Q: What does DFT (r2SCAN) give for monoclinic InZn3Ca2 (No. 8)?
A: The second-order elastic constant C11 is 77.1 GPa, the second-order elastic constant C12 is 23.4 GPa, the second-order elastic constant C13 is 35.0 GPa, the second-order elastic constant C22 is 114 GPa, the second-order elastic constant C23 is 26.8 GPa and the second-order elastic constant C33 is 83.9 GPa.